Simulation summary

MoO6TaV2 in R3
functional: optB88-vdW+U
remark: doubtful: the run may have ended in a false, metastable or unconverged electronic or spin state
magnetization M: 0.48 μB/atom